Calculated properties

crystal; symmetry; method; unit-cell volume (8 atoms) [Å³]; volume per atom [Å³]
Ag3Sn; P63/mmc; MACE-MPA-0 (machine-learned potential); 156.2; 19.52